First-principles data

Calculations on NpErSr2N4 [P2/m] with r²SCAN yield a M_tot (excl. 4f) of 0.00 μB per formula unit.